| crystal | space group | functional | ab-plane hole mass [m₀] | hole effective mass along the c axis [m₀] |
|---|---|---|---|---|
| BaPtCm$_{2}$O$_{5}$ | P4/mbm | r²SCAN | 5.1 | 6.3 |
| AlBr$_{3}$·6H$_{2}$O | R$\bar{3}$c | r2SCAN+rVV10 | 4.2 | 1.5 |